Simulation summary

- TaRbCs2S2Se2 [P2, no. 3]: GGA-PBEsol average volume per atom 36.4 Å3/atom
- Mg2CuRb3Br9 [C2/m, no. 12]: r²SCAN+rVV10 average volume per atom 29.0 Å3/atom
- monoclinic hafnium(IV) oxide [P21/c, no. 14], Ta_Hf-N_O pair: HSE06 association energy (positive means attraction) for N_O[+2] + Ta_Hf[+1] -> (N_O-Ta_Hf)[+3] -0.31 eV, association energy (positive means attraction) for N_O[-1] + Ta_Hf[+1] -> (N_O-Ta_Hf)[0] 0.60 eV, association energy (positive means attraction) for N_O[-1] + Ta_Hf[0] -> (N_O-Ta_Hf)[-1] 0.13 eV, association energy (positive means attraction) for N_O[-1] + Ta_Hf[-1] -> (N_O-Ta_Hf)[-2] -0.21 eV
- Bi2Te2Se(0001) covered by Bi2Se3(0001): r²SCAN+rVV10 W_sep 0.31 J/m², shortest interfacial contact distance 3.72 Å
- V3NiO8 [C2, no. 5]: r²SCAN+U shifted to the HSE06 gap calculated optical absorption onset relative to Eg 0.07 eV, direct optical absorption onset E_onset at 10 μm⁻¹ 2.63 eV, optical absorption coefficient for vertical transitions at a wavelength of 589 nm 0.00 per μm, ideal solar conversion efficiency of a 0.5 micron thick PV cell without phonon-assisted absorption 12.3 %
- Sc4CoNi2Au [R-3m]: r²SCAN Co-site Vzz 1.06 ×10²¹ V/m², EFG asymmetry parameter η at the Co site 0.00, magnitude of the Co quadrupole coupling constant 10.7 MHz, highest NQR transition frequency for Co 2.30 MHz, EFG asymmetry parameter η at the Ni site 0.00
- Cs2N2Te [R-3m]: r²SCAN with spin–orbit coupling SOC-induced valence-band spin splitting 0.00 meV, α (VB spin splitting) 0.00 eV Å, spin-orbit-induced spin splitting in the conduction band 0.00 meV, conduction-band spin-splitting coefficient α 0.00 eV Å
- Ti4BC3 [Cm, no. 8]: r²SCAN formation energy -0.63 eV/atom